Q: What does r2SCAN+rVV10 with HSE06 band edges give for tetragonal ordered Ga₀.₅Al₀.₅Sb (space group #122)?
A: The p type limit above valence band is -0.67 eV and the n type limit below conduction band is 0.07 eV.

Q: What does DFT-r2SCAN give for Y4Pd12In (space group Im-3m)?
A: The shear modulus is 29.2 GPa, the Young's modulus is 81.7 GPa, the Poisson ratio is 0.40, the density is 9.47 g/cm³, the hydrostatic bulk modulus is 134 GPa and the universal anisotropy index is 0.01.

Task: estimate the DFT-PBEsol result for trigonal In₅AlAs₆ (space group #156) (-2.25% uniaxial strain along [1-100]).
Answer: lowest optical phonon at the zone centre (negative if imaginary) 27.30 cm⁻¹

Q: What does r2SCAN+rVV10 with HSE06 band edges give for an O_Cl center in monoclinic C₁₀Cl₈ (space group #14) (site 4e at 0.25 0.57 0.26, in equilibrium with the phases into which the crystal would decompose)?
A: The formation energy with Fermi level at valence band top (charge +1) is 1.72 eV, the formation energy with Fermi level at valence band top (charge 0) is 1.11 eV and the formation energy with Fermi level at valence band top (charge -1) is 2.97 eV.

Task: estimate the r2SCAN+rVV10 result for a neutral C vacancy in C16H12Ag2N8 (space group P-1) (site 2i at 0.43 0.39 0.61, C-rich).
Answer: change of net moment 0.0 μB

Task: estimate the r2SCAN+U result for tetragonal CoPtGa₂O₆ (space group #142) (remark: the magnetic order is undecided).
Answer: magnetic moment 0.1 μB/atom

Q: What does DFT-r2SCAN give for tetragonal KCuAsO₄ (space group #82)?
A: The energy above hull is 74 meV/atom, the cohesive energy is 4.06 eV/atom and the density is 3.60 g/cm³.

Task: estimate the r2SCAN+U result for triclinic SrCaFe(PO₄)₂ (space group #2).
Answer: rms displacement along one axis at 298 K (Sr) 0.095 Å, rms displacement along one axis at 298 K (Ca) 0.088 Å, rms displacement along one axis at 298 K (Fe) 0.088 Å, rms displacement along one axis at 298 K (P) 0.076 Å and rms displacement along one axis at 298 K (O) 0.100 Å

Q: What does DFT-r2SCAN give for tetragonal Sc₄PdPt₃ (space group #123)?
A: The unscreened plasma energy of free electrons is 6.48 eV, the lowest plasmon is 11.91 eV, the plasmonic quality −ε1/ε2 at 633 nm is 0.87, the sunlight absorbed by an opaque piece is 35 %, the daylight through a 10 nm film is 55 % and the width of hyperbolic range is 0.00 eV.

Q: What does r2SCAN+rVV10 with HSE06 band edges give for a ZrSi₂ (010)/Sr₃SiO (010) stack (remark: this method failed a lab check: a barrier's change between two metals on one substrate)?
A: The electron barrier is 0.77 eV and the hole barrier is -0.09 eV.

Q: What does DFT-PBE give for orthorhombic CoFe₂O₄ (space group #74)?
A: The formation energy is -1.2 eV/atom.
As measured, CoFe2O4 (Fd-3m) has a formation enthalpy of -1.6106 eV/atom.

Q: What does MS2 give for monoclinic Cs₂TlInBr₄ (space group #10)?
A: The computed smallest direct gap is 3.063 eV.

Task: estimate the r2SCAN+rVV10 with HSE06 band edges result for a HfW₂ (110)/Cu₂GeS₃ (010) stack (remark: this method failed a lab check: a barrier's change between two metals on one substrate).
Answer: electron barrier 0.23 eV and hole barrier 1.00 eV

Task: estimate the DFT-r2SCAN result for Ge in place of Si at the interface of C49-TiSi2(010) on Si(001) (1.69×10¹⁴ per cm²) (remark: an idealized interface; this method failed its lab check).
Answer: electron barrier 0.41 eV and hole barrier 0.37 eV

Task: estimate the DFT-r2SCAN result for orthorhombic V₂GaGe₂ (space group #64).
Answer: nearest neighbours (V–Ge) 2.45 Å and nearest neighbours (V–Ga) 2.58 Å

Task: estimate the DFT-HSE06 result for a Ni_Ag center in orthorhombic AgNiSbS₃ (space group #19).
Answer: transition level above valence band (+1/0) 0.89 eV and transition level below conduction band (+1/0) 0.83 eV

Task: estimate the DFT-r2SCAN result for YPd4Ga6 (space group P-6m2).
Answer: plasma frequency 5.12 eV, rms Fermi velocity 6.84 ×10⁵ m/s, resistivity times mean free path 14.2 ×10⁻¹⁶ Ω m², lowest plasma frequency 4.44 eV, highest plasma frequency 6.25 eV and resistivity times mean free path along best axis 9.84 ×10⁻¹⁶ Ω m²

Task: estimate the DFT-r2SCAN result for triclinic Ni₃Pt₂ (space group #2).
Answer: magnetic moment 0.6 μB/atom

Q: What does DFT-r2SCAN give for tetragonal Ca₄InBi (space group #123)?
A: The interband ε2 (0.5 eV) is 5.7, the interband ε2 (0.75 eV) is 5.6, the interband ε2 (1 eV) is 7.1, the interband ε2 (1.25 eV) is 9.2, the interband ε2 (1.5 eV) is 10 and the interband ε2 (2 eV) is 9.0.

Q: What does r2SCANh give for monoclinic CsBa₂SnS₄Cl (space group #14)?
A: The formation energy is -1.9 eV/atom.

Task: estimate the DFT-r2SCAN result for trigonal Ba₃CdTa₂O₉ (101̄0) (space group #164) (a half layer of BaCdO termination above 2 O).
Answer: filled surface states above valence top 0.23 eV, empty surface states below conduction bottom 0.94 eV and tensile surface stress averaged over directions 0.8 N/m

Task: estimate the HSE06+D3 result for rhombohedral ordered In₀.₅Ga₀.₅Te (space group #160).
Answer: computed least direct gap 0.86 eV, density 5.85 g/cm³ and energy above competing phases 28 meV/atom

Q: What does DFT-r2SCAN give for hexagonal ZrTiAl (space group #194)?
A: The interband ε2 (0.5 eV) is 22, the interband ε2 (0.75 eV) is 23, the interband ε2 (1 eV) is 32, the interband ε2 (1.25 eV) is 27, the interband ε2 (1.5 eV) is 27 and the interband ε2 (2 eV) is 20.

Q: What does DFT-HSE06 give for a Ti_Al center in B3 AlP?
A: The transition level above valence band (+1/0) is 1.03 eV, the transition level below conduction band (+1/0) is 1.26 eV, the transition level above valence band (0/-1) is 2.14 eV and the transition level below conduction band (0/-1) is 0.15 eV.

Q: What does PBEsol+D3(BJ) give for orthorhombic ZnHg₅Te₆ (space group #23) (remark: doubtful: it includes the strain energy of another functional's geometry)?
A: The energy of mixing from ZnTe and HgTe in the P6422 structure is 6.173 meV/atom.

Q: What does DFT-r2SCAN give for hexagonal Mg₃Ga₃Sn (space group #176)?
A: The width of hyperbolic range is 0.00 eV and the mean interband ε2 from 800 to 2500 nm is 95.

Task: estimate the r2SCAN+rVV10 result for amorphous Ga46In35Sn19 oxide (remark: a learned potential made the glass).
Answer: Cahill-Pohl minimum thermal conductivity at 300 K 0.96 W/(m K), Cahill-Pohl minimum thermal conductivity at high temperature 1.1 W/(m K), longitudinal speed of sound 5.25 km/s and transverse speed of sound 2.67 km/s

Task: estimate the DFT-r2SCAN result for pyrochlore Y₂Ti₂O₇.
Answer: electronic permittivity by r2SCAN 5.38

Q: What does DFT-r2SCAN give for orthorhombic Sc₂MgPt₂ (space group #71)?
A: The absorption of a small sphere in water (400 to 700 nm) is 20 μm²/μm³ and the absorption of a small sphere in water (700 to 1350 nm) is 6.1 μm²/μm³.

Task: estimate the DFT-r2SCAN result for hexagonal W₂ReC₃ (101̄2) (space group #187).
Answer: surface energy 3.7 J/m2

Q: What does r2SCAN+rVV10 give for Ba2CuAs2 (space group C2/m)?
A: The elastic constant (C46) is 4.2 GPa.

Task: estimate the DFT-r2SCAN result for monoclinic RbNaRuO₃ (space group #15).
Answer: volume 15 Å³/atom